W₂SrO₆ (C2/m, No. 12), -0.5% biaxial strain in the (001) plane
functional: HSE
remark: without LO-TO splitting
highest phonon wavenumber at q = 0 (without LO–TO splitting): 799 cm-1

PtBaO₂ (Cmcm, No. 63)
functional: r²SCAN
remark: has imaginary modes; without LO-TO splitting
highest phonon wavenumber at q = 0 (without LO–TO splitting): 555 cm-1

La6MnGe2S14 (P3)
functional: r²SCAN
remark: without LO-TO splitting
highest phonon wavenumber at q = 0 (without LO–TO splitting): 426 cm-1

GaInSSe (R3m, No. 160)
functional: rev-vdW-DF2
remark: without LO-TO splitting
highest phonon wavenumber at q = 0 (without LO–TO splitting): 294 cm-1

Ta₂RuCu (P4/mmm, No. 123)
functional: PET-OMat-S (machine-learned potential)
remark: without LO-TO splitting
highest phonon wavenumber at q = 0 (without LO–TO splitting): 171 cm-1

Ba₃Ge₆O₁₂N₂ (P3̄, No. 147)
functional: r²SCAN
remark: without LO-TO splitting
highest phonon wavenumber at q = 0 (without LO–TO splitting): 865 cm-1

TiAg₂Li₂S₄ (I4̄2m, No. 121)
functional: r²SCAN
remark: without LO-TO splitting
highest phonon wavenumber at q = 0 (without LO–TO splitting): 416 cm-1

CaTl₂GeS₄ (I4̄2m, No. 121)
functional: LDA
remark: without LO-TO splitting
highest phonon wavenumber at q = 0 (without LO–TO splitting): 358 cm-1

Cs2SnF6 (P-3m1)
functional: r²SCAN
remark: without LO-TO splitting
highest phonon wavenumber at q = 0 (without LO–TO splitting): 556 cm-1

SnCuOS (P4/nmm, No. 129)
functional: r2SCAN+rVV10
remark: has imaginary modes; without LO-TO splitting
highest phonon wavenumber at q = 0 (without LO–TO splitting): 604 cm-1

MgCrO₄ (magnesium chromate) (C2/m, No. 12)
functional: r²SCAN
remark: without LO-TO splitting
highest phonon wavenumber at q = 0 (without LO–TO splitting): 1029 cm-1

delafossite AgLuO₂ (R3̄m, No. 166)
functional: r2SCANh
remark: without LO-TO splitting
highest phonon wavenumber at q = 0 (without LO–TO splitting): 630 cm-1